Computed values

r2SCAN+rVV10 run on Bi₂₄NbSb₇Te₄₈ in P1, No. 1 finished: unit cell volume (80 atoms) = 2846 Å³
PW91 run on gamma-lithium metaborate finished: volume of the unit cell (16 atoms) = 117.2 Å³
hybrid DFT (HSE06) run on BaCaPbBi in Pmmm finished: unit cell volume = 139.1 Å³, number of atoms in the cell = 4
hybrid DFT (HSE06) run on ordered Mg₀.₈Cd₀.₂S in R3m, No. 160 finished: cell volume V (hexagonal axes, 30 atoms) = 697.2 Å³
DFT (r2SCAN) run on BeCd₃SeTe₃ in Amm2, No. 38 finished: unit cell volume = 484.1 Å³, number of formula units Z = 2
DFT (r2SCAN) run on HfCuPb in P6₃/mmc, No. 194 finished: conventional cell volume = 114.3 Å³, number of atoms in the cell = 6, volume per atom = 19.05 Å³
DFT-PBEsol run on Ti₂V₂SiGe in I4mm, No. 107 finished: unit-cell volume = 173.2 Å³, number of formula units Z = 2
DFT (r2SCAN) run on FrKBrCl in P2/m, No. 10 finished: volume of the conventional unit cell = 326.6 Å³, number of formula units Z = 2, volume per atom = 40.82 Å³
r2SCAN+D4 run on lutetium molybdate in P4̄, No. 81 finished: unit cell volume (17 atoms) = 216.9 Å³, volume per atom = 12.76 Å³
r2SCAN+rVV10 run on Sn₂NbSiS₆ in P1, No. 1 finished: cell volume (Z = 4) = 946.0 Å³
LAK run on MgCdS2 in P3m1 finished: unit cell volume (4 atoms) = 98.58 Å³
DFT-PBEsol run on RuO2 in P42/mnm finished: conventional cell volume = 61.68 Å³, number of atoms in the cell = 6
vdW-DF-C09 run on MgRh₂Ga in Fm3̄m, No. 225 finished: cell volume V (16 atoms) = 223.4 Å³
GFN1-xTB (tight binding) run on SiGe₃C in Imm2, No. 44 finished: conventional cell volume = 377.6 Å³, number of formula units Z = 4
r2SCAN+rVV10 run on Sr₂ZrO₄ in Pbam, No. 55 finished: cell volume (14 atoms) = 207.6 Å³
r2SCAN+rVV10 run on molybdenum(VI) oxide in Pc, No. 7 finished: cell volume (Z = 4) = 207.2 Å³
DFT (r2SCAN) run on TaNbMn2 in P4/mmm finished: unit cell volume = 56.64 Å³, number of formula units Z = 1
DFT-PBEsol run on nickel ditelluride in Pa3̄, No. 205 finished: unit cell volume (12 atoms) = 250.5 Å³, volume per atom = 20.88 Å³
r2SCAN+SOC run on YScSb in P4/nmm finished: cell volume = 153.7 Å³, number of atoms in the cell = 6
DFT (r2SCAN) run on CeCoGeH in P4/nmm finished: unit cell volume = 117.3 Å³, number of formula units Z = 2
r2SCAN+rVV10 run on TlAgTe in R3̄m, No. 166 finished: cell volume V (hexagonal axes) = 529.6 Å³, number of atoms in the cell = 18
DFT (r2SCAN) run on AuO in P2₁/c, No. 14 finished: unit cell volume = 118.0 Å³, number of atoms in the cell = 8
DFT (r2SCAN) run on Ba₂Cu₂Se₃ in Pbam, No. 55 finished: volume of the conventional unit cell (Z = 8) = 1469 Å³
OFR2 run on W₃Ir in Pm3̄n, No. 223 finished: unit-cell volume = 123.4 Å³, number of formula units Z = 2